- BaSnZrTiO6 [No. 99], -2.25% (001) biaxial strain, out-of-plane dimension fixed: r2SCAN (remark: doubtful) average electron effective mass 0.83 m_0
- GeSi6C7 [No. 160]: PBEsol average electron effective mass 0.41 m_0
- Cs2LiAlBi2 [No. 72]: r2SCAN+rVV10 average electron effective mass 0.51 m_0
- O1-NiO2 [No. 164]: r2SCAN average electron effective mass 0.82 m_0